First-principles data

dhcp palladium (P63/mmc) | DFT-PBEsol | mean density of states in a window of roughly ±0.2 eV centred on EF 2.200 states/eV per atom | ⟨vF⟩ 2.377 10⁵ m/s
Sc5IrIn4 (P4/mmm) | DFT-HSE06 | mean density of states in a window of roughly ±0.2 eV centred on EF 0.384 states/eV per atom
TiPt2Si6 (P-3m1), at the lattice parameters of TiNi2Si6 | OFR2 | mean density of states in a window of roughly ±0.2 eV centred on EF 0.395 states/eV per atom
Ag4Zn5 (I4/mmm), (100) face, thickness t = 12.4 Å | OFR2 | mean density of states in a window of roughly ±0.2 eV centred on EF 0.288 states/eV per atom
Gd2Co2B3C (P1) | HSEsol | mean density of states in a window of roughly ±0.2 eV centred on EF 0.272 states/eV per atom | spin polarization around the Fermi energy 4.28 % | highest spin magnetic moment among all atomic sites 7.025 Bohr magnetons
HfV2N (P4/nmm), at the lattice parameters of HfTa2N | DFT-PBEsol | mean density of states in a window of roughly ±0.2 eV centred on EF 0.936 states/eV per atom | spin polarization around the Fermi energy 5.26 % | highest spin magnetic moment among all atomic sites 0.501 Bohr magnetons
Ru2Ni (I4/mmm) | SOGGA | mean density of states in a window of roughly ±0.2 eV centred on EF 1.186 states/eV per atom | ⟨vF⟩ 3.792 10⁵ m/s | G_Hill 162.0 GPa | VRH Young's modulus 411.3 GPa | second-order elastic constant C11 557.8 GPa | second-order elastic constant C12 131.9 GPa
Hf4AgC2S (P-6m2) | DFT-PBEsol | mean density of states in a window of roughly ±0.2 eV centred on EF 0.502 states/eV per atom
Ni3Sn (Fm-3m), under 16 GPa pressure | DFT-r2SCAN | mean density of states in a window of roughly ±0.2 eV centred on EF 0.606 states/eV per atom | ⟨vF⟩ 5.286 10⁵ m/s
VCu3 (Pmmn) | DFT-HSE06 | mean density of states in a window of roughly ±0.2 eV centred on EF 0.298 states/eV per atom | relative energy E_rel (reference: P4/mmm structure) 154.1 meV per atom
Mg3La3Pt2Li (P-62m) | OFR2 | mean density of states in a window of roughly ±0.2 eV centred on EF 0.744 states/eV per atom
In2PSb (P-4m2), under 6 GPa pressure | optB88-vdW | mean density of states in a window of roughly ±0.2 eV centred on EF 0.377 states/eV per atom | ⟨vF⟩ 9.996 10⁵ m/s